Calculated properties

| compound | symmetry | theory | bulk modulus B0 [GPa] |
|---|---|---|---|
| CsZrTe2 | P63/mmc, hexagonal | r2SCAN meta-GGA | 31 |